Calculated properties

Calculations on Mg15Ni2 (I4/mmm, tetragonal) with DFT-r2SCAN yield a magnetic moment per formula unit of 0.00 μB.